compound  space group  case  theory  remark  result
Na<sub>2</sub>AuSb  No. 63  -  r²SCAN+rVV10 shifted to the HSE06 gap  -  n<sub>a</sub>(589 nm) 3.21; RI at 589 nm (along b) 5.73; n<sub>c</sub>(589 nm) 3.30
MgZn2-type BaMg<sub>2</sub>(10-11) surface  -  half a plane of Mg termination above Mg and Ba  r²SCAN  -  workfunction 2.5 eV
NiMn2TiO6  R3  -  PBEsol  -  density ρ 5.390 g/cm^3; mean distance to the closest neighbouring atom 1.900 Å; unit-cell parameter a 4.909 Å; length of lattice vector c 13.84 Å; Ni-site bond length averaged over the 6 nearest neighbours 2.037 Å
(Zr<sub>0.67</sub>Ti<sub>0.17</sub>Hf<sub>0.16</sub>)O<sub>2</sub> glass  -  -  r²SCAN with HSE06's shift  a learned potential made the glass  calculated Tauc bandgap E<sub>g</sub> 4.422 eV; n (λ = 633 nm) 2.201